ordered Mg0.25Cd0.5Zn0.25O in R3m, +3.6% shear strain between [0001] and [11-20] by r²SCAN -> minimum optical phonon frequency ω_min at the Γ point (imaginary modes negative) 23.54 cm^-1
GePSc2 in R-3m by r²SCAN -> reflectivity (450 nm) 43 %, reflectivity (550 nm) 44 %, reflectivity (633 nm) 49 %, reflectivity (650 nm) 46 %
SrGaOsO6 in P312 by r2SCAN shifted to the HSE06 gap -> theoretical absorption threshold measured from the band-gap energy 0.15 eV, energy at which direct absorption first reaches 10 per micrometre 1.66 eV, α_dir(589 nm) 12 per μm, ideal PCE at 0.5 μm absorber thickness (direct transitions only) 25.0 %
Ta4ZnGe in P4/mcc by r²SCAN -> distance between nearest germanium atoms 2.56 Å, distance between nearest zinc atoms 2.56 Å, dNN(Ta–Zn) 2.66 Å
orthorhombic Na2PtO2(001)/cubic CaO(100) junction by r2SCAN+rVV10 -> work per unit area to separate the interface into two free surfaces 0.61 J/m^2, smallest cross-interface atomic separation 2.38 Å, interfacial dipole -0.57 eV
ScHfCu in I4mm, (110) surface, 8.9 Å film by PBEsol -> electron work function 3.48 eV
CaLa3Co2O8 in Cm by r2SCAN+U and HSE06 -> maximum longitudinal piezoelectric stress coefficient 0.33 C/m2, maximum longitudinal piezoelectric strain constant 2.3 pC/N, largest piezoelectric shear constant d 3.3 pC/N, magnitude of the hydrostatic piezoelectric coefficient dh 1.5 pC/N, effective g33 along the optimum direction 12.3 mV m/N, largest electromechanical coupling k_t² 0.2 %
Ca2GaPSb in P21/m by r2SCAN+rVV10 -> ⟨q_Bader⟩(Ca) 1.42 e, ⟨q_Bader⟩(Ga) -0.06 e, ⟨q_Bader⟩(Sb) -1.12 e, ⟨q_Bader⟩(P) -1.67 e
F2OSb2Sr2Ti2 in I4/mmm, Sb 3d core electrons, reference: antimony, in space group 166 by r²SCAN -> binding energy relative to the Fermi level 527.23 eV, core-level shift -0.97 eV, initial-state core-level shift -1.25 eV, final-state part of the XPS binding energy shift 0.28 eV
AsNbNi(1 0 0) slab in Pnma, terminated by Nb over Ni by r²SCAN -> Δz of surface Nb (positive away from the slab center) -0.64 Å
SSeSi in Cmmm by r2SCAN+rVV10 shifted to the HSE06 gap -> static refractive index n(0) 2.27, electronic part of the relative permittivity (εel) 5.15, optical constant n at 589 nm 2.36, birefringence Δn at long wavelengths 0.262, optical anisotropy Δn (589 nm) 0.326, Abbe's number 18
LaPt2 on ZnO(0001) by r²SCAN -> interface energy E_int -1.98 J/m^2
Bi2Ge2Zr5 in Cmce by r²SCAN -> ħω_p 1.91 eV, vF,rms 2.19 ×10⁵ m/s, ρ0λ product 33.4 ×10⁻¹⁶ Ω m², smallest principal plasma frequency 1.83 eV, maximum plasma energy ħω_p 1.99 eV, ρ × λ (best axis) 29.6 ×10⁻¹⁶ Ω m²
AsPRu in Pmn21, electrons as charge carriers by r2SCAN + spin-orbit coupling (remark: The undoped crystal's own electrons and holes change the coefficient by 10 μV/K or more up to 10¹⁹ per cm³ at 600 K and up to 10²⁰ at 900 K, and the second set's often at heavier doping and lower temperature too. Those values hang on the gap, and on giving electrons and holes the same relaxation time. r2SCAN usually makes a gap too narrow. HSE06 gives these bands a gap of 0.95 eV) -> absolute Seebeck coefficient S(T = 600 K) at doping level N = 1e+18 cm⁻³ -215 uV/K, absolute Seebeck coefficient S(T = 600 K) at doping level N = 1e+19 cm⁻³ -406 uV/K, absolute Seebeck coefficient S(T = 600 K) at doping level N = 1e+20 cm⁻³ -232 uV/K, absolute Seebeck coefficient S(T = 600 K) at doping level N = 1e+21 cm⁻³ -86 uV/K
ScCrC2 in Pnma by PBEsol -> bulk modulus K 233 GPa
BaGaMgSn2 in I-4m2 by r²SCAN -> minimum optical phonon frequency ω_min at the Γ point (imaginary modes negative) 41.43 cm^-1
CaMgSe2 in R-3m, Se_i, in the growth that favours it most by r2SCAN with HSE06 band edges -> formation energy in the +2 charge state with the Fermi level at the valence band maximum 1.53 eV, formation energy in the +1 charge state with the Fermi level at the valence band maximum 1.86 eV, formation energy in the 0 charge state with the Fermi level at the valence band maximum 2.40 eV, formation energy in the -1 charge state with the Fermi level at the valence band maximum 5.26 eV, formation energy in the -2 charge state with the Fermi level at the valence band maximum 8.34 eV
Ba2Ni(BO3)2 in C2/m by r2SCAN+U and HSE06 -> electronic part of the relative permittivity (εel) 3.40, vibrational part of the static dielectric constant 7.56, optical index n 1.84, optical birefringence 0.126, normal-incidence reflectivity from ε∞ 0.088, high-frequency polarizability α∞ 14.4 Å³ per formula unit
tungsten dioxide (WO2) in Fm-3m, +1% biaxial strain in the (001) plane by r²SCAN -> theoretical VBM–CBM gap 0.00 eV
SrCaIr2Si2 in P4mm by r²SCAN (remark: metallic, and in good metals electrons carry most of the heat) -> electronic thermal conductivity at room temperature from the Wiedemann–Franz law (PBEsol) 22 W m-1 K-1, B/G 1.14, longitudinal wave velocity 3.84 km s⁻¹, shear-wave speed cs 2.44 km s⁻¹, average sound velocity 2.68 km s⁻¹, ΘD 285 K, κph,min 0.62 W m-1 K-1
Ba10SrLa in I4/mmm by r²SCAN (remark: without LO-TO splitting) -> highest-frequency Γ mode without LO–TO splitting 86 cm^-1
Ti2Ge3Si in Pmma by HSE06 -> theoretical VBM–CBM gap 0.00 eV
GaGeSe in R-3m, electrons as charge carriers by HSE06 + spin-orbit coupling -> (PF/τ)_max (600 K) 28 ×10¹⁰ W/(m K² s), (PF/τ)_max (900 K) 48 ×10¹⁰ W/(m K² s)
BaGe5 in Imma by r²SCAN -> Vzz(Ba) -5.76 ×10²¹ V/m², Ba quadrupolar asymmetry parameter ηQ 0.53, unsigned quadrupole coupling constant (QCC) of Ba 32.9 MHz, Ba NQR frequency ν_NQR (highest line) 17.2 MHz
Bi2NiPd8Pt in C2/m, at 4.5 GPa by r²SCAN -> minimum optical phonon frequency ω_min at the Γ point (imaginary modes negative) 72.04 cm^-1
MgAg2Ga2 in C2/m by r²SCAN -> Ag 4d contribution to N(EF) in states per eV per Ag atom 0.057, Ga 4s contribution to N(EF) in states per eV per Ga atom 0.098, Ga 4p contribution to N(EF) in states per eV per Ga atom 0.45
Hf5BN4 in I4/m by r²SCAN -> Vzz(B) 0.41 ×10²¹ V/m², B quadrupolar asymmetry parameter ηQ 0.00, unsigned quadrupole coupling constant (QCC) of B 0.404 MHz, B NQR frequency ν_NQR (highest line) 0.202 MHz, Vzz(N) 0.61 ×10²¹ V/m², N quadrupolar asymmetry parameter ηQ 0.34
S2Sc2Se in Immm by PET-OMAD-S (machine-learned potential) -> bulk modulus K 54 GPa
YPtCuAl2 in I4mm by r²SCAN -> density of states at the Fermi energy 0.53 per eV per atom
GeIrSe in P21 by r²SCAN -> elastic stiffness constant C11 267 GPa, elastic stiffness constant C12 78.5 GPa, elastic stiffness constant C13 78.0 GPa, elastic stiffness constant C22 319 GPa, elastic stiffness constant C23 74.1 GPa, elastic stiffness constant C33 282 GPa
CO5Sb2 in Cm by r2SCAN+rVV10 -> O 2p PDOS per atom integrated over occupied states 4.9, mean energy of the filled oxygen 2p states measured from the valence band edge -3.42 eV
CaMg7O24Si8 in P1 by r2SCAN shifted to the HSE06 gap -> energy at which direct absorption first reaches 1 per micrometre 7.02 eV, theoretical absorption threshold measured from the band-gap energy 0.30 eV, energy at which direct absorption first reaches 10 per micrometre 8.18 eV, α_dir(589 nm) 0.00 per μm, ideal PCE at 0.5 μm absorber thickness (direct transitions only) 0.0 %